Compound; Symmetry; System; Functional; Calculated direct gap Eg,dir [eV]
rhombohedral KLuO2 (11-20); R-3m, rhombohedral; 10.1 Å thick film; HSE; 3.392